tetragonal TaNbRu4Rh2 intermetallic [P4/mmm, tetragonal] by DFT-PBEsol => electron-phonon resistivity at 300 K 12 micro-ohm cm